DFT results

[DFT-r2SCAN] Al5CuSe8 (#111), at 300 K: cubic-to-harmonic force ratio in percent at classical thermal displacements = 18, percentage contribution of four-phonon processes to the scattering of heat-carrying phonons = 10, wave-like tunneling share of κL in percent = 2
[DFT-r2SCAN] CeCrOS2 (C2/m): maximum ρλ over the transport axes = 192 ×10⁻¹⁶ Ω m², transport spin polarization = 100 %
[optPBE-vdW] Y3InN2 (P63/mmc): electronic DOS in a window of about ±0.4 eV centered on the Fermi energy = 0.382 states/eV per atom
[HSE06 with independent particles, at long wavelengths] Al3MnSb3Se (#160), wavelength: 248: static refractive index (HSE06, independent-particle approximation) = 2.88, long-wavelength birefringence in the independent-particle approximation with HSE06 bands = 0.037